At the DFT-r2SCAN level, Hf3Pt2CuZn3 (space group P-62m) shows an E_above_hull of 0.0 meV/atom, a cohesive energy of the solid of 5.00 eV/atom, a density of states at the Fermi level of 0.60 per eV per atom, a bare electronic specific heat coefficient γ of 12.69 mJ/(mol K²), a crystal density of 13.16 g cm⁻³ and a formation energy per atom including spin-orbit coupling of -0.700 eV/atom. At the DFT-r2SCAN level, V<sub>2</sub>Fe<sub>5</sub> (space group I4/mmm, tetragonal) shows an E_above_hull of 51 meV/atom, a cohesive energy of the solid of 4.74 eV/atom, a density of states at the Fermi level of 0.59 per eV per atom, a bare electronic specific heat coefficient γ of 9.80 mJ/(mol K²) and a crystal density of 7.47 g cm⁻³.